hexagonal RuCrBa<sub>2</sub>O<sub>6</sub> [P6<sub>3</sub>mc] (transition: Curie) was studied in PBE force theorem, mean field, where its mean-field Curie temperature by the force theorem equals 981 K. Within PBE force theorem, mean field, cubic perovskite CoSrO<sub>3</sub> [Pm-3m] (transition: Curie) is found to have a mean-field Curie temperature by the force theorem of 566 K. Mn2GeSiTe6 [R3] (transition: Curie) was studied in PBE force theorem, mean field, where its mean-field Curie temperature by the force theorem equals 120 K. cubic RhFe<sub>3</sub> [Fm-3m] (transition: Curie) was studied in PBE force theorem, mean field, where its mean-field Curie temperature by the force theorem equals 1814 K. MnCoIrGe [F-43m] (transition: Curie) was studied in PBE force theorem, mean field, where its mean-field Curie temperature by the force theorem equals 1127 K.